Hf3O3N2 (Cm), N self-interstitial (N_i), Δμ at the growth limit of lowest defect ΔHf by r2SCAN with HSE06 band edges (remark: further charges may be stable) => defect formation energy at the valence band maximum (q = -1) 5.43 eV
rock-salt rubidium hydride, Ca on the Rb site (Ca_Rb), host decomposition products as atomic reservoirs by r2SCAN+rVV10 with HSE06 band edges => defect formation energy at the valence band maximum (q = +1) -2.21 eV, defect formation energy at the valence band maximum (q = 0) 1.56 eV
Na14Cd2O9 (P-3), Li on the Cd site (Li_Cd), Δμ at the growth limit of lowest defect ΔHf by r2SCAN with HSE06 band edges (remark: further charges may be stable) => defect formation energy at the valence band maximum (q = +1) 1.14 eV, defect formation energy at the valence band maximum (q = -1) 2.28 eV
Ba2BiInSe5 (Cmc2_1), In-on-Bi antisite defect (In_Bi), Δμ at the growth limit of lowest defect ΔHf by r2SCAN+rVV10 with HSE06 band edges (remark: further charges may be stable) => defect formation energy at the valence band maximum (q = 0) 0.27 eV, defect formation energy at the valence band maximum (q = -1) 2.19 eV, defect formation energy at the valence band maximum (q = -2) 4.05 eV
HgCd2S3 (Cc), Hg-on-Cd antisite defect (Hg_Cd), Wyckoff site 4a, (x, y, z) = (0.5, 0.08, 0.5), atomic chemical potentials minimizing the defect formation energy by r2SCAN+rVV10 with HSE06 band edges => defect formation energy at the valence band maximum (q = +2) 0.44 eV, defect formation energy at the valence band maximum (q = 0) 0.08 eV
MgHg2Se3 (Imm2), Mg-on-Hg antisite defect (Mg_Hg), Δμ at the growth limit of lowest defect ΔHf by r2SCAN+rVV10 with HSE06 band edges => defect formation energy at the valence band maximum (q = +2) 0.99 eV, defect formation energy at the valence band maximum (q = 0) -0.01 eV
Cu2MoSe4 (P-42m), interstitial H atom (H_i), Δμ at the growth limit of lowest defect ΔHf by r2SCAN+rVV10 with HSE06 band edges (remark: further charges may be stable) => defect formation energy at the valence band maximum (q = +1) 0.89 eV, defect formation energy at the valence band maximum (q = -1) 3.09 eV
Sr2ZnN2 (I4/mmm), Sr-on-Zn antisite defect (Sr_Zn), Δμ at the growth limit of lowest defect ΔHf by r2SCAN with HSE06 band edges => defect formation energy at the valence band maximum (q = +1) 1.74 eV, defect formation energy at the valence band maximum (q = 0) 2.29 eV, defect formation energy at the valence band maximum (q = -1) 4.12 eV, defect formation energy at the valence band maximum (q = -2) 6.39 eV
ilmenite-type magnesium metagermanate (R-3), O self-interstitial (O_i), Δμ at the growth limit of lowest defect ΔHf by r2SCAN with HSE06 band edges (remark: further charges may be stable) => defect formation energy at the valence band maximum (q = +1) 2.47 eV, defect formation energy at the valence band maximum (q = 0) 4.10 eV, defect formation energy at the valence band maximum (q = -1) 8.40 eV, defect formation energy at the valence band maximum (q = -2) 12.67 eV
ordered GaSb0.25As0.75 (P-43m), As self-interstitial (As_i), Δμ at the growth limit of lowest defect ΔHf by r2SCAN+rVV10 with HSE06 band edges => defect formation energy at the valence band maximum (q = +2) 3.51 eV, defect formation energy at the valence band maximum (q = +1) 3.15 eV, defect formation energy at the valence band maximum (q = 0) 3.38 eV, defect formation energy at the valence band maximum (q = -1) 3.88 eV
BaGaAlTe4 (P4/nbm), K on Ba's site, in the growth that favours it most by r2SCAN+rVV10 with HSE06 band edges => defect formation energy at the valence band maximum (q = 0) 0.97 eV, defect formation energy at the valence band maximum (q = -1) 1.04 eV
rhombohedral aluminum carbide, B on the C site (B_C), Wyckoff site 3a, (x, y, z) = (0, 0, 0), atomic chemical potentials minimizing the defect formation energy by r2SCAN with HSE06 band edges => defect formation energy at the valence band maximum (q = 0) 1.09 eV, defect formation energy at the valence band maximum (q = -1) 1.18 eV
Bi14Mo5O36 (C2), Mo-on-Bi antisite defect (Mo_Bi), Wyckoff 4c, x = 0.24, y = 0.0, z = 0.81, in the chemical potential limit that most favors the defect by r2SCAN with HSE06 band edges (remark: further charges may be stable) => defect formation energy at the valence band maximum (q = -3) 12.91 eV
double perovskite barium yttrium tantalate (Fm-3m), interstitial H atom (H_i), Δμ at the growth limit of lowest defect ΔHf by r2SCAN with HSE06 band edges (remark: The perfect crystal gains by a distortion that a defect or a carrier set off in another calculation, so it is probably unstable at 0 K, and these numbers are for the undistorted form) => defect formation energy at the valence band maximum (q = -1) 6.27 eV
cesium tetrafluoroborate (Pnma), O on the F site (O_F), Wyckoff 4c, x = 0.12, y = 0.25, z = 0.56, in the chemical potential limit that most favors the defect by r2SCAN with HSE06 band edges => defect formation energy at the valence band maximum (q = 0) 1.84 eV, defect formation energy at the valence band maximum (q = -1) 7.10 eV
AgSnO(AsO4) (C2/c), Mo on the As site (Mo_As), host decomposition products as atomic reservoirs by r2SCAN with HSE06 band edges (remark: further charges may be stable) => defect formation energy at the valence band maximum (q = +1) -0.50 eV, defect formation energy at the valence band maximum (q = 0) 1.50 eV
KCu2NbSe4 (Ama2), Fe on Nb's site, in the growth that favours it most by r2SCAN+rVV10 with HSE06 band edges => defect formation energy at the valence band maximum (q = +1) 0.21 eV, defect formation energy at the valence band maximum (q = 0) 0.56 eV, defect formation energy at the valence band maximum (q = -1) 1.46 eV, defect formation energy at the valence band maximum (q = -2) 2.88 eV
cesium tetraazidopalladate(II) (P2_1/c), O on the N site (O_N), Wyckoff position 4e at (0.23, 0.52, 0.08), chemical potentials fixed by the host's decomposition products by r2SCAN with HSE06 band edges => defect formation energy at the valence band maximum (q = +1) -0.25 eV, defect formation energy at the valence band maximum (q = 0) 1.22 eV, defect formation energy at the valence band maximum (q = -1) 3.08 eV
thortveitite-type scandium pyrogermanate, vacancy on the O sublattice (V_O), Wyckoff 2c, x = 0, y = 0, z = 0.5, in the chemical potential limit that most favors the defect by r2SCAN with HSE06 band edges (remark: further charges may be stable; The perfect crystal gains by a distortion that a defect or a carrier set off in another calculation, so it is probably unstable at 0 K, and these numbers are for the undistorted form) => defect formation energy at the valence band maximum (q = +2) -5.88 eV, defect formation energy at the valence band maximum (q = 0) 0.19 eV
Ag2InGaTe4 (I-4), Mg on the In site (Mg_In), Δμ at the growth limit of lowest defect ΔHf by r2SCAN+rVV10 with HSE06 band edges => defect formation energy at the valence band maximum (q = 0) 0.71 eV, defect formation energy at the valence band maximum (q = -1) 0.75 eV
AgHg2AlS4 (I-42m), Al-on-Hg antisite defect (Al_Hg), Δμ at the growth limit of lowest defect ΔHf by r2SCAN with HSE06 band edges => defect formation energy at the valence band maximum (q = +1) -1.07 eV, defect formation energy at the valence band maximum (q = 0) 0.49 eV
kermesite (antimony oxysulfide), S-on-Sb antisite defect (S_Sb), Wyckoff position 2i (0.01, 0.16, 0.13), at the chemical potential limit that most favours the defect by r2SCAN+rVV10 with HSE06 band edges => defect formation energy at the valence band maximum (q = -1) 4.17 eV
Ca7NbSi4O17F (Pc), vacancy on the F sublattice (V_F), Δμ at the growth limit of lowest defect ΔHf by r2SCAN with HSE06 band edges => defect formation energy at the valence band maximum (q = +1) -2.75 eV, defect formation energy at the valence band maximum (q = 0) 1.75 eV
YAl3N4 (Cm), Mn on Y's site, in the growth that favours it most by r2SCAN with HSE06 band edges (remark: Its formation energy is below zero at every Fermi level, so either the crystal takes up this defect in bulk, or a competing phase that would limit it isn't listed) => defect formation energy at the valence band maximum (q = +3) -3.23 eV, defect formation energy at the valence band maximum (q = +2) -4.01 eV, defect formation energy at the valence band maximum (q = +1) -2.91 eV
zinc telluride (P6_3mc), Li on the Zn site (Li_Zn), 2b site (1/3, 2/3, 0.38), under the growth conditions most favorable for the defect by r2SCAN+rVV10 with HSE06 band edges => defect formation energy at the valence band maximum (q = 0) 0.87 eV, defect formation energy at the valence band maximum (q = -1) 0.95 eV
Lu3ScO6 (R-3), interstitial H atom (H_i), Δμ at the growth limit of lowest defect ΔHf by r2SCAN with HSE06 band edges => defect formation energy at the valence band maximum (q = +1) -1.62 eV, defect formation energy at the valence band maximum (q = -1) 5.46 eV
HgCd2O3 (R-3m), N on the O site (N_O), equilibrated with the material's decomposition phases, lattice site 6c (0, 0, 0.07) by r2SCAN with HSE06 band edges => defect formation energy at the valence band maximum (q = 0) 4.26 eV, defect formation energy at the valence band maximum (q = -1) 5.69 eV
thallium bismuth sulfide (R-3m), vacancy on the Bi sublattice (V_Bi), Δμ at the growth limit of lowest defect ΔHf by r2SCAN+rVV10 with HSE06 band edges (remark: further charges may be stable) => defect formation energy at the valence band maximum (q = +3) 1.58 eV, defect formation energy at the valence band maximum (q = +2) 1.73 eV, defect formation energy at the valence band maximum (q = +1) 1.38 eV, defect formation energy at the valence band maximum (q = -3) 1.74 eV
Al2Si2O7 (C2/c), vacancy on the Si sublattice (V_Si), Δμ at the growth limit of lowest defect ΔHf by r2SCAN with HSE06 band edges (remark: further charges may be stable) => defect formation energy at the valence band maximum (q = +2) 4.20 eV, defect formation energy at the valence band maximum (q = +1) 5.56 eV, defect formation energy at the valence band maximum (q = 0) 7.46 eV, defect formation energy at the valence band maximum (q = -1) 10.73 eV, defect formation energy at the valence band maximum (q = -2) 13.71 eV, defect formation energy at the valence band maximum (q = -3) 17.60 eV
AgCu3O2 (R-3m), F on the O site (F_O), Δμ at the growth limit of lowest defect ΔHf by r2SCAN with HSE06 band edges => defect formation energy at the valence band maximum (q = +1) 0.73 eV, defect formation energy at the valence band maximum (q = 0) 2.49 eV, defect formation energy at the valence band maximum (q = -1) 2.90 eV
sodium monophosphide (P2_12_12_1), interstitial H atom (H_i), Δμ at the growth limit of lowest defect ΔHf by r2SCAN with HSE06 band edges => defect formation energy at the valence band maximum (q = +1) 0.58 eV, defect formation energy at the valence band maximum (q = -1) 2.61 eV
Sn3TeSe8 (R-3m), vacancy on the Se sublattice (V_Se), Wyck. 18h, x/a = 0.16, y/b = 0.84, z/c = 0.08, allowed chemical potentials that minimize the defect's E_f by r2SCAN+rVV10 with HSE06 band edges (remark: further charges may be stable) => defect formation energy at the valence band maximum (q = +2) 0.67 eV, defect formation energy at the valence band maximum (q = +1) 0.93 eV, defect formation energy at the valence band maximum (q = 0) 1.22 eV